Computed values

Fe3TlGe2 (P6/mmm)
functional: PBEsol+DMFT
remark: not the ground state
electronic heat capacity coefficient γ: 117.12 mJ/(mol K²)

Ca2V2O7 (C2/m)
functional: PET-OMAD-S (machine-learned potential)
lowest optical phonon at the zone centre (negative if imaginary): 112.1 cm⁻¹
mean linear thermal expansion coefficient at 300 K: 4.509 10⁻⁶/K
mean Grüneisen parameter at 300 K: 0.462
heat capacity at constant pressure at 300 K: 207.6 J/(mol K)
entropy at 298.15 K: 229.6 J/(mol K)
experiment: Ca2V2O7 (P-1): heat capacity 213.9 J/(mol K) (298 K), standard entropy 220.5 J/(mol K) (298 K)

VCoNi2 (P4/mmm)
functional: PBEsol+DMFT
electronic heat capacity coefficient γ: 4.200 mJ/(mol K²)

parsonsite (Pb2UO2(PO4)2)
functional: r²SCAN
isochoric heat capacity (50 K): 75 J/(mol K)
isochoric heat capacity (100 K): 142 J/(mol K)
isochoric heat capacity (200 K): 219 J/(mol K)
isochoric heat capacity (298 K): 266 J/(mol K)
isochoric heat capacity (600 K): 333 J/(mol K)
isochoric heat capacity (1000 K): 357 J/(mol K)

Y3Sc4S8 (C2/m)
functional: r²SCAN
energy above hull: 25 meV/atom
cohesive energy: 5.71 eV/atom
states at Fermi level: 0.39 per eV per atom
unenhanced Sommerfeld coefficient: 13.8 mJ/(mol K²)
density: 3.80 g/cm³

NbWMo2 (P4/mmm)
functional: r²SCAN
energy above hull: 9 meV/atom
cohesive energy: 6.51 eV/atom
states at Fermi level: 0.42 per eV per atom
unenhanced Sommerfeld coefficient: 3.92 mJ/(mol K²)
density: 12.02 g/cm³
formation energy with spin-orbit coupling: -0.093 eV/atom

glassy ZrMgLaON (24.7 at.% Zr, 12.5 at.% Mg, 6.1 at.% La, 28.4 at.% O and 28.4 at.% N)
functional: r²SCAN+rVV10
remark: a learned potential made the glass
vibrational entropy at 300 K: 2.37 k_B per atom
zero-point energy: 66.1 meV/atom

Y4Pd3Zn (Pmm2)
functional: r²SCAN
energy above hull: 2 meV/atom
cohesive energy: 4.57 eV/atom
states at Fermi level: 0.59 per eV per atom
unenhanced Sommerfeld coefficient: 11.20 mJ/(mol K²)
density: 6.79 g/cm³

TiRuPtAl (P4mm)
functional: r²SCAN
entropy at 298.15 K: 124.20 J/(mol K)

Lu2CoNi3 (R-3m)
functional: PBEsol+DMFT
electronic heat capacity coefficient γ: 28.932 mJ/(mol K²)

Cu(HSeO3)2·2H2O (P21/c)
functional: r²SCAN+rVV10
isochoric heat capacity (50 K): 48 J/(mol K)
isochoric heat capacity (100 K): 112 J/(mol K)
isochoric heat capacity (200 K): 196 J/(mol K)
isochoric heat capacity (298 K): 246 J/(mol K)
isochoric heat capacity (600 K): 323 J/(mol K)
isochoric heat capacity (1000 K): 360 J/(mol K)

Co3Al2Ge2 (Immm), on the lattice of Co3Ga2Ge2
functional: PBEsol+DMFT
electronic heat capacity coefficient γ: 8.295 mJ/(mol K²)